r2SCAN+rVV10 gives In2SnTe (space group I-42d) a volume of the unit cell (16 atoms) of 573.9 Å³ and a volume per atom of 35.87 Å³. r²SCAN predicts that barium strontium calcium selenide (BaSr2CaSe4) (space group P2/m) has a unit cell volume of 249.9 Å³ and a number of formula units Z of 1. r2SCAN+D3(BJ) predicts that ZrSe3 (space group P21/m) has a unit cell volume (Z = 2) of 191.8 Å³. revTPSS predicts that the Ru-Co-Al compound RuCoAl2 (space group P4mm) has a cell volume V of 147.9 Å³ and a number of formula units Z of 3. PBE predicts that lead titanium oxide (PbTiO3) (space group Amm2) has a unit cell volume (Z = 2) of 129.8 Å³. PBEsol predicts that Zn6As3BrCl2 (space group P31m) has a volume of the unit cell of 286.9 Å³ and a number of atoms in the cell of 12. PBE predicts that Al3BN4 (space group Pm) has a unit cell volume of 75.51 Å³, a number of atoms in the cell of 8 and a volume per atom of 9.438 Å³. MS2 predicts that zinc-blende SiGe has a unit cell volume of 171.1 Å³ and a number of formula units Z of 4.